At the r2SCAN+rVV10 level, cesium chlorate (CsClO<sub>3</sub>) (space group R3m) shows a magnetic moment of 0.00 μB/formula unit.
According to r2SCAN, MnFeGe (space group P-62m) has a magnetic moment of 5.2 μB/formula unit.
According to r2SCAN, SrPt2Sn2 (space group C2/m) has a magnetic moment of 0.00 μB/formula unit.
According to r2SCAN, ZnLi<sub>4</sub>S<sub>3</sub> (space group P3m1) has a magnetic moment of 0.00 μB/formula unit.
At the rMS-RPBEl level, plutonium oxyfluoride (PuOF) (space group P4/nmm) (remark: other calculations of this phase find no net moment) shows a magnetic moment of 5.00 μB/formula unit.
According to PBEsol, Cu<sub>2</sub>Ni<sub>4</sub>Co (space group C2/m) (remark: another spin order may be lower) has a magnetic moment of 3.64 μB/formula unit.
At the r2SCAN level, ZnCoVTi<sub>2</sub>Si (space group P2<sub>1</sub>/m) shows a magnetic moment of 0.00 μB/formula unit.
According to LDA, Ba2CaRuSe6 (space group I4/m) has a magnetic moment of 0.38 μB/formula unit.
At the optB86b-vdW level, TaPbF<sub>9</sub> (space group C2/c) shows a magnetic moment of 0.00 μB/formula unit.
At the r2SCAN level, Th<sub>3</sub>C (space group P-3m1) shows a magnetic moment of 0.00 μB/formula unit.
According to r2SCAN, Co<sub>3</sub>Ge (space group P6<sub>3</sub>/mmc) has a magnetic moment of 4.4 μB/formula unit.
At the r2SCAN level, Co<sub>16</sub>Si<sub>15</sub>P (space group Fm-3m) shows a magnetic moment of 14.78 μB/formula unit.
According to TASK, wurtz-stannite FeCu<sub>2</sub>SiSe<sub>4</sub> (remark: not the ground state) has a magnetic moment of 4.0 μB/formula unit.
According to r2SCAN0, Ba2MgCl6 (space group Fm-3m) has a magnetic moment of 0.00 μB/formula unit.
According to r2SCAN, Sc<sub>5</sub>As<sub>4</sub>Se (space group Immm) has a magnetic moment of 0.00 μB/formula unit.
At the r2SCAN+rVV10 level, Bi<sub>2</sub>Te (space group P-3m1) shows a magnetic moment of 0.00 μB/formula unit.
At the r2SCAN+U level, manganese(III) arsenate (MnAsO<sub>4</sub>) (space group P2<sub>1</sub>/c) shows a magnetic moment of 4.00 μB/formula unit.
At the r2SCAN+rVV10 level, UNa<sub>2</sub>Rb<sub>3</sub>S<sub>6</sub> (space group C2/m) shows a magnetic moment of 1.00 μB/formula unit.
At the PBE level, Ni<sub>3</sub>Hf<sub>4</sub>As<sub>6</sub>P<sub>2</sub> (space group P-4m2) shows a magnetic moment of 0.00 μB/formula unit.
According to r2SCAN+U, V<sub>2</sub>In<sub>2</sub>O<sub>7</sub> (space group P-1) (remark: the magnetic order is undecided) has a magnetic moment of 2.00 μB/formula unit.
At the PBE+U level, Al<sub>3</sub>Ga<sub>2</sub>Eu<sub>3</sub> (space group P6<sub>3</sub>/mmc) shows a magnetic moment of 0.00 μB/formula unit.
At the r2SCAN level, V<sub>3</sub>MgO<sub>9</sub> (space group C2/c) shows a magnetic moment of 1.00 μB/formula unit.
According to r2SCAN, Nb2O5 (space group Pmmn) has a magnetic moment of 0.00 μB/formula unit.
At the r2SCAN level, LiAlSi2S6 (space group Fdd2) shows a magnetic moment of 0.00 μB/formula unit.
According to PBE, Y3Fe5Ge (space group Imma) (remark: another spin order may be lower) has a magnetic moment of 9.96 μB/formula unit.
According to r2SCAN, Zn<sub>2</sub>Ca<sub>6</sub>O (space group P2<sub>1</sub>/c) (remark: the magnetic order is undecided) has a magnetic moment of 0.07 μB/formula unit.
At the r2SCAN level, YMnFeO4 (space group C2/m) shows a magnetic moment of 0.00 μB/formula unit.
According to r2SCAN, CsAg3F6 (space group P1) has a magnetic moment of 0.00 μB/formula unit.
According to r2SCAN+rVV10, In5BiSe (space group P3) has a magnetic moment of 0.00 μB/formula unit.
According to r2SCAN+rVV10, Sc<sub>3</sub>Ge<sub>10</sub>SbTe<sub>16</sub> (space group P-1) has a magnetic moment of 0.00 μB/formula unit.
According to r2SCANh, magnesium indium telluride (MgIn<sub>2</sub>Te<sub>4</sub>) (space group I-4) has a magnetic moment of 0.00 μB/formula unit.
According to LDA, MoNb<sub>5</sub>C<sub>6</sub> (space group Cmcm) has a magnetic moment of 0.00 μB/formula unit.